Calculations on Eu on InGaP2(001) with r²SCAN yield an interface energy of -2.41 J/m². With r²SCAN, we obtain for the interface between NiSi and InAlAs2(001) an interface energy of 1.22 J/m². With r²SCAN, we obtain for the interface between NiP and Ga2AsSb(001) an interface energy of 0.97 J/m². With r²SCAN, we obtain for the interface between In and InGaP2(001) an interface energy of 0.42 J/m².